Computed values

Within HSE06, the (112) surface of MnCrO₄ [Cmcm] (terminated by O over O, from the bulk band edges) is found to have a surface ionization energy of 7.04 eV.

The (001) surface of ordered Cd₀.₅Zn₀.₅S [I4̄2d] (terminated by Zn (out of CdZn) over 2 S, from the bulk band edges) was studied in HSE06, where its surface ionization energy equals 6.39 eV.

The (110) surface of Sr2OTe [Cmcm] (12.2 Å film) was studied in PBEsol, where its surface ionization energy equals 4.37 eV.

The (201̄) surface of CsCu₂Sc₃Te₆ [C2/m] (terminated by half a plane of Cs over Te, from the bulk band edges) was studied in HSE06, where its surface ionization energy equals 3.57 eV.

Within WC, an isolated sheet of GeO is found to have an ionization potential of 5.57 eV.

The (112̄0) surface of ordered In₀.₇₅Ga₀.₂₅As₀.₂₅Sb₀.₇₅ [R3m] (film 8.9 angstroms in thickness) was studied in r2SCAN+D3(BJ), where its surface ionization energy equals 4.87 eV.

The (001) surface of Zn₃Ta₂O₈ [C2/c] (terminated by half a plane of Zn over 2 O, from the bulk band edges) was studied in r2SCAN, where its surface ionization energy equals 7.11 eV.

The (100) surface of KAgSe₂ [P4/mbm] was studied in r2SCAN+rVV10, where its surface ionization energy equals 5.71 eV.

The (110) surface of chalcopyrite AgGaS2 [I-42d] was studied in r2SCAN, where its surface ionization energy equals 6.25 eV.

Within PBEsol, the (100) surface of InGa₂As₂Sb [I4̄m2] (film 8.4 angstroms in thickness) is found to have a surface ionization energy of 4.67 eV.

Within HSE06, the (101) surface of In₂SnTe [I4̄2d] (terminated by half a plane of In over Te, from the bulk band edges) is found to have a surface ionization energy of 4.75 eV.

Within r2SCAN, the (130) surface of Na₂LiGaAs₂ [Cmce] (terminated by Na over As, Na, LiGa, As, Na and As, from the bulk band edges) is found to have a surface ionization energy of 3.17 eV.

The (101) surface of Ca6FeN5 [Pnma] was studied in r2SCAN, where its surface ionization energy equals 1.88 eV.

The (101̄1) surface of ScCrN₂ [R3̄m] (terminated by half a plane of Cr over N, from the bulk band edges) was studied in r2SCAN, where its surface ionization energy equals 4.17 eV.

An isolated sheet of Bi₄Sb₂S₂Te₇ [P1] (2-layer) was studied in r2SCAN+D3(BJ) (remark: doubtful), where its surface ionization energy equals 5.49 eV.

Within r2SCAN, the (100) surface of double perovskite Ba₂DyNbO₆ (terminated by O over 2 Ba, from the bulk band edges) (remark: 4f levels left out) is found to have a surface ionization energy of 4.32 eV.